DFT results

TlCa2Ge2 in P4/mbm was studied in r2SCAN, where its magnetic moment per atom equals 0.0 μB/atom.